Simulation summary

## Zr2MoAu (space group P4/mmm)
MS-PBEl results
volume of the conventional unit cell (Z = 1): 76.30 Å³

## Zr2TiGa2 (space group P4/mbm)
DFT-PBEsol results
cell volume (Z = 2): 183.9 Å³